Computed values

Ti2MoNbC4 (space group P4mm, no. 99) was studied in OFR2, where its conventional cell volume equals 83.33 Å³ and its number of atoms in the cell equals 8.
Ge5SiN8 (space group I-4, no. 82) was studied in r²SCAN, where its conventional cell volume (28 atoms) equals 307.0 Å³.